Simulation summary

| compound | symmetry | method | result |
|---|---|---|---|
| antiperovskite Ca3TlN | - | PBE | unit cell volume 121.1 Å³; number of atoms in the cell 5; volume per atom 24.22 Å³ |
| InTaO4 | F-43m | rSCAN | unit cell volume 707.7 Å³; number of atoms in the cell 24 |
| Cd3ZnS3Se | Pmm2 | PET-OMAD-S (machine-learned potential) | unit cell volume 192.2 Å³; number of atoms in the cell 8 |
| As2Se3 | Pnma | r2SCAN+rVV10 | unit cell volume (Z = 4) 498.6 Å³ |
| HgMg7S6Se2 | P3m1 | PBEsol | unit cell volume 380.3 Å³; number of atoms in the cell 16 |
| HfSiC2 | P63mc | r2SCAN | unit cell volume (Z = 2) 105.3 Å³; volume per atom 13.16 Å³ |
| ordered Sc0.75Al0.25N | Pm-3m | PBEsol | unit cell volume 84.53 Å³; number of atoms in the cell 8 |
| Sr2MgPbO | P4/mmm | r2SCAN+rVV10 | unit cell volume (Z = 1) 119.8 Å³ |